DFT results

Ni8RhS8 in Fm-3m by r2SCAN meta-GGA → average Ni Bader charge 0.51 e, average Rh Bader charge 0.54 e, average S Bader charge -0.58 e
C2H6Cl3O2Ta in P-1 by r2SCAN+rVV10 → average Ta Bader charge 2.80 e, average H Bader charge 0.08 e, average C Bader charge 0.42 e, average O Bader charge -1.16 e, average Cl Bader charge -0.59 e
Y3Sc2S7 in Cm by r2SCAN meta-GGA → average Y Bader charge 2.00 e, average Sc Bader charge 1.82 e, average S Bader charge -1.38 e
Sr2Pd5As3 in Ibam by r2SCAN meta-GGA → average Sr Bader charge 1.44 e, average Pd Bader charge -0.40 e, average As Bader charge -0.30 e
Cs3NpCl8 in Cc by r2SCAN+U → average Cs Bader charge 0.88 e, average Np Bader charge 2.43 e, average Cl Bader charge -0.64 e
skutterudite CeRu4As12 by r2SCAN meta-GGA → average Ce Bader charge 1.66 e, average Ru Bader charge -0.07 e, average As Bader charge -0.11 e
CaLaSi4 in I-4m2 by r2SCAN meta-GGA → average Ca Bader charge 1.39 e, average La Bader charge 1.42 e, average Si Bader charge -0.70 e
SrPdF5 in C2/c by r2SCAN meta-GGA → average Sr Bader charge 1.76 e, average Pd Bader charge 1.63 e, average F Bader charge -0.68 e